DFT results

Q: What does hybrid DFT (HSE06) give for Mg on Zr's site in amorphous ZrO2 (remark: this method failed its lab check; a learned potential made the glass)?
A: The standard deviation of the (0/-1) charge transition level above the VBM across sites is 0.47 eV, the standard deviation of the (-1/-2) charge transition level above the VBM across sites is 0.17 eV and the standard deviation of the (0/-2) charge transition level above the VBM across sites is 0.19 eV.

Task: estimate the hybrid DFT (HSE06) result for interstitial Ti in amorphous WO3 (remark: this method failed its lab check; a learned potential made the glass).
Answer: standard deviation of the (+4/+3) charge transition level above the VBM across sites 0.34 eV

Task: estimate the hybrid DFT (HSE06) result for F on O's site in amorphous Ga2O3 (remark: this method failed its lab check; a learned potential made the glass; often metastable).
Answer: standard deviation of the (+1/-1) charge transition level above the VBM across sites 0.42 eV

Task: estimate the hybrid DFT (HSE06) result for Si on Al's site in amorphous HfAl2O5 (remark: this method failed its lab check; a learned potential made the glass).
Answer: standard deviation of the (0/-1) charge transition level above the VBM across sites 0.65 eV and standard deviation of the (+1/-1) charge transition level above the VBM across sites 0.30 eV

Q: What does hybrid DFT (HSE06) give for a substitutional tungsten impurity at the titanium site (WTi) in amorphous O0.6667Ti0.3333 (remark: this method failed its lab check; a learned potential made the glass; the carrier often lies away from the defect)?
A: The standard deviation of the (0/-1) charge transition level above the VBM across sites is 0.17 eV and the standard deviation of the (+1/-1) charge transition level above the VBM across sites is 0.09 eV.

Q: What does hybrid DFT (HSE06) give for a carbon interstitial defect (C_i) in amorphous O0.6Zn0.2Sn0.2 (remark: this method failed its lab check; a learned potential made the glass; only 3 of 6 sites gave a value)?
A: The standard deviation of the (+4/+3) charge transition level above the VBM across sites is 0.29 eV.

Task: estimate the hybrid DFT (HSE06) result for Se on Si's site in amorphous SiO2 (remark: this method failed its lab check; a learned potential made the glass; HSE06 spreads holes too much in silica).
Answer: standard deviation of the (+2/+1) charge transition level above the VBM across sites 0.24 eV, standard deviation of the (+1/0) charge transition level above the VBM across sites 0.21 eV and standard deviation of the (0/-1) charge transition level above the VBM across sites 0.39 eV